Simulation summary

As measured, K2CrCl4 (phase not stated) has a formation enthalpy of -303.6 kcal/mol.
Q: What does DFT (r2SCAN) give for K2CrCl4 [I4/mmm]?
A: The E_f is -1.90 eV per atom.

Task: estimate the DFT (r2SCAN) result for tetragonal BeIr2ThB [No. 107].
Answer: net spin moment 0.00 μB per atom

Task: estimate the PBEsol+U+V (U and V by linear response) result for gamma-FeNaO2 (element: Fe).
Answer: largest magnetic moment on any atom calculated with PBEsol+U+V 3.61 μ_B

Task: estimate the Boltzmann equation in r2SCAN+rVV10 result for orthorhombic Pd2RbCsTe4 [No. 20] (temperature: 400).
Answer: r2SCAN BTE lattice thermal conductivity at 400 K, averaged over x, y and z 0.24 W m-1 K-1, r2SCAN BTE phonon thermal conductivity κph in the direction of poorest heat conduction at 400 K 0.18 W m-1 K-1, ratio of κL in the most conductive direction to that in the least conductive at 400 K (Boltzmann transport, r²SCAN) 1.59, mean relative phonon linewidth at 400 K (BTE, r2SCAN) 7.3 % and relative coherence contribution to the lattice thermal conductivity at 400 K (BTE, r2SCAN) 50 %

Task: estimate the hybrid DFT (HSE06) result for NbI4 [Cmc21].
Answer: calculated bandgap 0.96 eV

Q: What does DFT (r2SCAN) give for orthorhombic CdCa2P2 [No. 36]?
A: The E_f is -1.09 eV per atom.

Task: estimate the DFT (PBE) result for the oxygen-bridged dimer of Si (left) and Si(O)(O) (right), each capped with fluorine, subjected to +1% strain.
Answer: strain plus steric repulsion energy 0.18 eV per dimer and IE 6.17 eV

Task: estimate the DFT (r2SCAN) result for tetragonal OsLaSi3 [No. 107].
Answer: ρ 7.48 g/cm³, formation energy with respect to competing phases 3 meV atom⁻¹, cohesive energy of the solid 5.88 eV per atom and total DOS at the Fermi energy 0.37 per eV per atom

Task: estimate the DFT (r2SCAN) result for tetragonal VU2N4 [No. 139] (no spin).
Answer: ρ 11.44 g/cm³, cohesive energy of the solid 6.39 eV per atom and total DOS at the Fermi energy 0.971 per eV per atom

In experiments on GaP0.5As0.5 (alloy, F-43m), the band gap is 2.05 eV.
Task: estimate the DFT (r2SCAN) result for chalcopyrite Ga2AsP [I-42d].
Answer: calculated bandgap 1.65 eV

Q: What does hybrid DFT (HSE06) give for cubic GaMgCl3 [No. 221]?
A: The calculated direct gap Eg^dir is 4.92 eV.

Task: estimate the DFT-LDA result for a free-standing 2D crystal of VPO3 (two layers, turned 180°, O over O) (remark: doubtful: it includes the strain energy of another functional's geometry).
Answer: interlayer binding energy of the bilayer -1.427 J m-2